Computed values

Compound & Space group & Theory & Result \\
\hline
Sr3AcSb2N & Immm & r2SCAN+rVV10 & hole eff. mass (a direction) 0.19 m0; effective mass of holes in the b direction 3.1 m0 \\
CsBeI3 & C2/m & r2SCAN+rVV10 & effective mass of holes in a direction inclined at 4° to [10−1] 0.80 m0; effective mass of holes in the b direction 2.4 m0; hole effective mass at 21° from the c* axis 8.3 m0 \\
KLi6UO6 & R-3m & r2SCAN+U & hole mass parallel to the c-axis 47 m0 \\
CsAgCeCl6 & P-31c & r2SCAN+rVV10 & valence-band hole effective mass within the ab plane 20 m0 \\
C15H17NO2S & P-1 & r2SCAN+rVV10 & hole effective mass mh* at 8° from the (100) normal 15 m0; effective mass of holes in a direction inclined at 8° to [011] 36 m0 \\
UP2S6 & P4_2/m & r2SCAN+rVV10 & valence-band hole effective mass within the ab plane 10 m0; hole mass parallel to the c-axis 2.3 m0 \\
BiB2O4F & P32 & DFT (r2SCAN) & valence-band hole effective mass within the ab plane 4.9 m0; hole mass parallel to the c-axis 12 m0 \\
Ba2InTe4 & P-1 & r2SCAN+rVV10 & hole effective mass at 5° from the b axis 1.1 m0; effective hole mass along a direction 3° from the a axis 2.2 m0; out-of-plane hole effective mass (⊥ ab) 14 m0 \\
C24H38N6O4P2PdS4 & P-1 & r2SCAN+rVV10 & effective mass of holes in a direction inclined at 19° to [011] 21 m0 \\
Rb2LiBrF6 & Pmmn & DFT (r2SCAN) & effective mass of holes in the b direction 9.6 m0; hole eff. mass (a direction) 11 m0 \\
Rb3In(IO3)6 & P-1 & DFT (r2SCAN) & m*h (∥ [1−10]) 0.62 m0; effective mass of holes in a direction inclined at 5° to [110] 3.3 m0; hole effective mass at 5° from the c* axis 19 m0 \\
RbCaSbCl6 & P312 & r2SCAN+rVV10 & valence-band hole effective mass within the ab plane 14 m0; hole mass parallel to the c-axis 12 m0 \\
K5AuPoO2 & P4/mmm & r2SCAN+rVV10 & valence-band hole effective mass within the ab plane 2.9 m0; hole mass parallel to the c-axis 3.5 m0 \\
Cs2Li2NpSe4 & C2/m & r2SCAN+rVV10 & effective mass of holes in the b direction 1.9 m0; effective hole mass along a direction 6° from the a axis 3.4 m0; hole effective mass at 6° from the c* axis 22 m0 \\
Na2Ga2Te3Se & C2 & r2SCAN+rVV10 & hole effective mass mh* at 6° from the (100) normal 0.32 m0; mh at 6° to [001] 0.84 m0; effective mass of holes in the b direction 0.91 m0 \\
C14H16O3S & P-1 & r2SCAN+rVV10 & hole effective mass at 2° from the b axis 2.8 m0; effective hole mass along a direction 2° from the a axis 18 m0 \\